monoclinic MgCo₂Mn₄O₁₂ (C2); r2SCAN+U+rVV10; m(Co) 0.05 Bohr magnetons
orthorhombic LaCo₅ (Cmmm); DFT-r2SCAN; m(La) -0.25 Bohr magnetons